[LAK] VNbO4 [Cmmm] (remark: other calculations of this phase find no net moment): total spin moment = 2.00 μB per formula unit
[r2SCAN] Ti6GeC4As [P-6m2]: total spin moment = 0.00 μB per formula unit
[r2SCAN] Dy3Ni4Si4 [Immm] (remark: 4f moments left out): total spin moment = 0.00 μB per formula unit
[PBE] Ta2MoN [P63/mmc]: total spin moment = 0.00 μB per formula unit
[PBE] alpha-AlPO4: total spin moment = 0.00 μB per formula unit
[r2SCAN+SOC] Sr2UNiO6 [Fm-3m] (remark: another spin order may be lower): total spin moment = 1.99 μB per formula unit
[PBE] NaIn3 [Pm-3m]: total spin moment = 0.00 μB per formula unit
[r2SCAN] NaV3O7 [C2]: total spin moment = 2.00 μB per formula unit
[r2SCAN] Nb2Ni6Be9Ga2 [R-3m]: total spin moment = 0.31 μB per formula unit
[r2SCAN] CaPd6Bi [Pmma]: total spin moment = 0.00 μB per formula unit
[r2SCAN] Mg2AlVO6 [R3]: total spin moment = 0.00 μB per formula unit
[r2SCAN+rVV10] AlB2-type YB2 [P6/mmm]: total spin moment = 0.00 μB per formula unit
[r2SCAN] Hg2Mn3S2Te3 [R3m] (remark: not the ground state): total spin moment = 14.97 μB per formula unit
[r2SCAN] BaInVF6 [P312] (remark: another spin order may be lower): total spin moment = 2.00 μB per formula unit
[r2SCAN+rVV10] Al23O7 [C2/m]: total spin moment = 0.00 μB per formula unit
[HSE06] CaTi4N6 [Cmcm]: total spin moment = 0.00 μB per formula unit
[r2SCAN] Ba4Be4Ge19 [I-43m]: total spin moment = 0.00 μB per formula unit
[r2SCAN] CrRu2Ni9 [P4/mmm] (remark: another spin order may be lower): total spin moment = 13.81 μB per formula unit
[r2SCAN+rVV10] IrTe2 [P-3m1]: total spin moment = 0.00 μB per formula unit
[r2SCAN] Rb2PdAuO4 [Amm2]: total spin moment = 1.00 μB per formula unit
[HSE06] NaMgBO3 [C2/c]: total spin moment = 0.00 μB per formula unit
[r2SCAN] Zr27AsTe26 [P-6m2]: total spin moment = 0.00 μB per formula unit
[HISS] Fe5Ir [P4/mmm]: total spin moment = 15.90 μB per formula unit
[LDA] Co3Cu2 [Immm] (remark: another spin order may be lower): total spin moment = 4.33 μB per formula unit
[PBEsol+U] Cu2Sc3GaO8 [R-3m] (remark: another spin order may be lower): total spin moment = 2.02 μB per formula unit
[r2SCAN] Mn2Co3Al [Cmmm]: total spin moment = 8.07 μB per formula unit
[r2SCAN] MnFe2Pd4Ni5 [Pmm2] (remark: another spin order may be lower): total spin moment = 15.27 μB per formula unit
[LDA] Ti3MoRu3Co [P4mm] (remark: another spin order may be lower): total spin moment = 1.10 μB per formula unit
[r2SCAN+U] InCr(BF4)F2 [P1]: total spin moment = 4.00 μB per formula unit
[r2SCAN] CsV3SbO9 [Pmn21] (remark: another spin order may be lower): total spin moment = 3.00 μB per formula unit
[HSE06+D3] C15 ZrCr2 [Fd-3m] (remark: in its own antiferromagnetic order): total spin moment = 0.00 μB per formula unit
[r2SCAN+rVV10] P4S6 [F-43m]: total spin moment = 0.00 μB per formula unit